## Cs2TeN2 in R-3m
WC results
unit cell volume (hexagonal axes, 15 atoms): 516.8 Å³
volume per atom: 34.45 Å³